Computed values

We ran N12 on CdCN2 (R-3m, rhombohedral) and found that its volume of the unit cell (hexagonal axes) is 157.5 Å³ and its number of atoms in the cell is 12.
We ran r2SCAN+rVV10 on zinc-blende BP (F-43m) and found that its volume of the unit cell (Z = 4) is 93.04 Å³.
We ran r2SCAN+D4 on C15 PrPt2 and found that its volume of the unit cell is 468.7 Å³ and its number of formula units Z is 8.
We ran DFT (PBE) on LaOSe (I4/mmm) and found that its volume of the unit cell is 271.2 Å³ and its number of atoms in the cell is 12.
We ran DFT (PBEsol) on KRbCu2Cl3Br3 (Cm, monoclinic) and found that its volume of the unit cell is 513.1 Å³ and its number of formula units Z is 2.
We ran vdW-DF2 on intermetallic Hf3RuZn2 (P4/mmm, tetragonal) and found that its volume of the unit cell is 111.1 Å³, its number of atoms in the cell is 6 and its volume per atom is 18.52 Å³.
We ran r2SCAN meta-GGA on Al2ZrO5 (aluminum zirconium oxide) (P-1, triclinic) and found that its volume of the unit cell (16 atoms) is 186.4 Å³.
When NbSi4C5 (P3m1, trigonal) is calculated with DFT (PBEsol), the volume of the unit cell (10 atoms) is 110.8 Å³.
When ScNiNS (P4/mmm, tetragonal) is calculated with PET-OMat-S (machine-learned potential), the volume of the unit cell is 52.12 Å³ and the number of formula units Z is 1.
When NaAlSe2 (P-3m1) is calculated with r2SCAN meta-GGA, the volume of the unit cell (4 atoms) is 83.64 Å³.
We ran DFT (PBE) on Ge2N2O (Cmc21) and found that its volume of the unit cell is 287.3 Å³ and its number of formula units Z is 4.
When Pd15P2 (palladium phosphide) (R-3, rhombohedral) is calculated with r2SCAN+rVV10, the volume of the unit cell (hexagonal axes, 51 atoms) is 751.7 Å³.
When intermetallic TiNiPb (Cmcm, orthorhombic) is calculated with DFT (PBEsol), the volume of the unit cell (Z = 4) is 194.7 Å³.
We ran r2SCAN+rVV10+SOC on intermetallic AgInSn2 (P4/mmm, tetragonal) and found that its volume of the unit cell (Z = 1) is 95.24 Å³.
When intermetallic Y3Ag3Zn8 (Immm, orthorhombic) is calculated with r2SCAN meta-GGA, the volume of the unit cell (28 atoms) is 509.6 Å³.
We ran MS2 on AuGeAs (R3m, rhombohedral) and found that its volume of the unit cell (hexagonal axes) is 213.5 Å³ and its number of formula units Z is 3.
When ZrSSe (P21/m, monoclinic) is calculated with DFT-LDA, the volume of the unit cell is 133.8 Å³ and the number of atoms in the cell is 6.
We ran r2SCAN meta-GGA on Nb6W (C2/m) and found that its volume of the unit cell is 247.0 Å³ and its number of atoms in the cell is 14.
We ran PBE+D3(BJ) on SnSSe (C2/m, monoclinic) and found that its volume of the unit cell is 287.8 Å³ and its number of formula units Z is 4.
We ran HSE06 hybrid DFT on Nb3WNi4Ge4 (niobium tungsten nickel germanide) (Pm, monoclinic) and found that its volume of the unit cell is 165.9 Å³ and its number of formula units Z is 1.
We ran r2SCAN+U on SrFeSi2O6 (P-1, triclinic) and found that its volume of the unit cell is 271.0 Å³, its number of formula units Z is 2 and its volume per atom is 13.55 Å³.
We ran TPSS on CsBaI3 (cesium barium iodide) (Pm-3m, cubic) and found that its volume of the unit cell (5 atoms) is 316.7 Å³.
When Sr2AuAs (strontium gold arsenide) (R3m, rhombohedral) is calculated with MACE-MPA-0 (machine-learned potential), the volume of the unit cell (hexagonal axes, 12 atoms) is 397.2 Å³.
We ran r2SCAN meta-GGA on Hg26Pb15Se11 (P4/mmm) and found that its volume of the unit cell (52 atoms) is 1441 Å³ and its volume per atom is 27.72 Å³.
When Rb2Sn2BrF5 (Cm, monoclinic) is calculated with HSE06 hybrid DFT, the volume of the unit cell is 540.6 Å³, the number of atoms in the cell is 20 and the volume per atom is 27.03 Å³.
When Ti6TaSiC4 (P-6m2, hexagonal) is calculated with DFT-LDA, the volume of the unit cell is 142.9 Å³, the number of formula units Z is 1 and the volume per atom is 11.90 Å³.
When Ca2Pt2In (Immm) is calculated with r2SCAN meta-GGA, the volume of the unit cell (Z = 2) is 225.5 Å³ and the volume per atom is 22.55 Å³.
When Na5Ca4(AsO4)4F (I-4) is calculated with r2SCAN meta-GGA, the volume of the unit cell is 786.0 Å³, the number of formula units Z is 2 and the volume per atom is 13.10 Å³.
When W2S3Se (Pc) is calculated with rVV10, the volume of the unit cell is 231.6 Å³, the number of formula units Z is 2 and the volume per atom is 19.30 Å³.
When Cd2Sn2S3Se (Cm) is calculated with r2SCAN meta-GGA, the volume of the unit cell is 371.1 Å³ and the number of formula units Z is 2.
When TeMoO6 (P4mm, tetragonal) is calculated with DFT (PBE), the volume of the unit cell is 112.1 Å³ and the number of formula units Z is 1.
We ran TPSS on Ti4SnC2Se (P-6m2) and found that its volume of the unit cell (Z = 1) is 113.3 Å³.